{"formula": "monoclinic WO2(TeO3)", "sg": "Cc", "case": "hole-type charge carriers", "xc": "r2SCAN + SOC", "thermoelectric power (TEP) at 600 K with doping of 1e+18 per cubic centimetre [μV K⁻¹]": 707, "thermoelectric power (TEP) at 600 K with doping of 1e+19 per cubic centimetre [μV K⁻¹]": 509, "thermoelectric power (TEP) at 600 K with doping of 1e+20 per cubic centimetre [μV K⁻¹]": 316, "thermoelectric power (TEP) at 600 K with doping of 1e+21 per cubic centimetre [μV K⁻¹]": 146}
{"formula": "C6H12CaO12S2", "sg": "P-1", "xc": "r2SCAN+rVV10", "45 component of the elastic stiffness tensor in Voigt notation [GPa]": -1.4, "46 component of the elastic stiffness tensor in Voigt notation [GPa]": 3.8, "56 component of the elastic stiffness tensor in Voigt notation [GPa]": -1.1}
{"formula": "CuAl2", "sg": "I41/amd", "xc": "DFT (r2SCAN)", "wavelength of the dip in reflectivity [nm]": 390, "reflectance at the dip minimum [%]": 71}
{"formula": "La3Ir3Si", "sg": "C2/m", "xc": "DFT (r2SCAN)", "interband ε_2 at 3 eV": 16, "interband ε_2 at 5 eV": 8.6}
{"formula": "monoclinic KFeHfS3", "sg": "P21/m", "xc": "DFT (r2SCAN)", "computed minimum direct band gap [eV]": 0.44, "computed electronic band gap E_g with SOC included [eV]": 0.37}
{"formula": "monoclinic SnSbSe4", "sg": "C2/m", "xc": "r2SCAN+rVV10", "DOS(E_F) [per eV per atom]": 0.32}
{"formula": "rhombohedral KSn2(PO4)3", "sg": "R-3c", "xc": "DFT (r2SCAN)", "remark": "has imaginary modes", "min. phonon freq. (imag. as negative) [cm⁻¹]": -82, "ω_max [cm⁻¹]": 1233, "highest LO phonon frequency at Γ [cm⁻¹]": 1233}
{"formula": "C18H18N4O6", "sg": "P1", "xc": "r2SCAN+rVV10", "avg. Bader vol. (C) [Å3]": 9.3, "avg. Bader vol. (H) [Å3]": 5.7, "avg. Bader vol. (O) [Å3]": 16.4, "avg. Bader vol. (N) [Å3]": 11.5}
{"formula": "ZnGa2SeSTe2", "sg": "P1", "case": "-3% biaxial strain in the (100) plane, other dimensions held", "xc": "DFT (PBEsol)", "frequency of the lowest Γ-point optical mode (negative values denote imaginary frequencies) [cm⁻¹]": 65.67, "direction-averaged optical dielectric constant": 9.595, "long-wavelength refractive index n_∞ averaged over polarisation directions": 3.098}
{"formula": "Sc4W2Zn3C3", "sg": "C2/c", "xc": "DFT (r2SCAN)", "ρ × λ (worst axis) [×10⁻¹⁶ Ω m²]": 33.7}
{"formula": "MgBe2As2", "sg": "P-3m1", "xc": "HSE06 + SOC", "ratio of electrical conductivity to relaxation time at 600 K without doping [×10¹⁸ per Ω m s]": 0.0011, "ratio of electrical conductivity to relaxation time at 900 K without doping [×10¹⁸ per Ω m s]": 0.031}
{"formula": "FeSbSe", "sg": "P21/c", "case": "Se vacancy, in the growth that favours it most", "xc": "r2SCAN with HSE06 band edges", "defect formation energy at mid-gap [eV]": 2.31}
{"formula": "monoclinic KCN", "sg": "Cc", "xc": "DFT (r2SCAN)", "formation energy relative to the convex hull [meV per atom]": 123, "E_coh per atom [eV per atom]": 4.79, "ρ [g/cm3]": 1.60, "measured": "KCN (cubic, Fm-3m): density 1.52 g/cm³ (298 K)"}
{"formula": "orthorhombic CsCuSe", "sg": "Cmcm", "xc": "PET-MAD-S 1.6+D3(BJ) (machine-learned potential)", "remark": "without LO-TO splitting", "highest Γ-point phonon frequency [cm⁻¹]": 332}
{"formula": "Pt(111) on an Al2O3(0001) (corundum structure) substrate", "xc": "r2SCAN+rVV10 with HSE06 band edges", "n-type Schottky barrier height [eV]": 6.22}
{"formula": "orthorhombic YSc4Hf", "sg": "Amm2", "xc": "DFT (r2SCAN)", "number of electrons outside the atoms per formula unit": 0.37}
{"formula": "tetragonal MgIn2SnAs4", "sg": "I-42m", "case": "oxygen-on-arsenic substitution, in the growth that favours it most", "xc": "r2SCAN+rVV10 with HSE06 band edges", "defect formation energy ΔH_D,q (q = +1, E_F = E_V) [eV]": 2.70, "defect formation energy ΔH_D,q (q = 0, E_F = E_V) [eV]": 3.53, "defect formation energy ΔH_D,q (q = -1, E_F = E_V) [eV]": 4.05, "defect formation energy ΔH_D,q (q = -2, E_F = E_V) [eV]": 5.93}
{"formula": "Si", "case": "gallium–sodium defect pair (Ga_Si–Na_i)", "xc": "hybrid DFT (HSE06)", "M_tot (q = 0) [μ_B]": 0}
{"formula": "orthorhombic SrZnOS", "sg": "Cmc21", "case": "at 300 K", "xc": "DFT (r2SCAN)", "phonon thermal conductivity in the a direction inside one 100 nm grain [W/(m K)]": 4.0, "κ_L along b in a single 100 nm grain [W/(m K)]": 2.5, "c-axis κ_ph within one 100 nm crystallite [W/(m K)]": 4.3}
{"formula": "triclinic FeMo3S4", "sg": "P-1", "xc": "DFT (r2SCAN)", "energy separation to the next valence band of the same spin [eV]": 0.00}
{"formula": "tetragonal K4CuV5O15Cl", "sg": "P4", "xc": "r2SCAN+U", "Weiss temperature θ_W [K]": -0.34}
{"formula": "Ta2NiRuSn2", "sg": "I-42d", "xc": "HSE06 + SOC", "Seebeck coefficient S_a of the undoped material at 600 K [μV K⁻¹]": -199, "Seebeck coefficient S_a of the undoped material at 900 K [μV K⁻¹]": -186, "c-axis Seebeck coefficient α_c (undoped, T = 900 K) [μV K⁻¹]": -27}
{"formula": "Ta4Nb4Rh", "sg": "I4/mmm", "xc": "DFT (r2SCAN)", "shortest Ta–Rh bond length [Å]": 2.80, "shortest Ta–Nb bond length [Å]": 2.82}
{"formula": "monoclinic FePSe", "sg": "P21/c", "case": "hole-type charge carriers", "xc": "r2SCAN + SOC", "remark": "The undoped crystal's own electrons and holes change the coefficient by 10 μV/K or more up to 10¹⁹ per cm³ at 900 K, and the second set's often at heavier doping and lower temperature too. Those values, of which some even have their sign reversed, hang on the gap, and on giving electrons and holes the same relaxation time. r2SCAN usually makes a gap too narrow", "maximum PF/τ at 300 K [×10¹⁰ W/(m K² s)]": 26, "maximum PF/τ at 600 K [×10¹⁰ W/(m K² s)]": 27, "maximum PF/τ at 900 K [×10¹⁰ W/(m K² s)]": 25}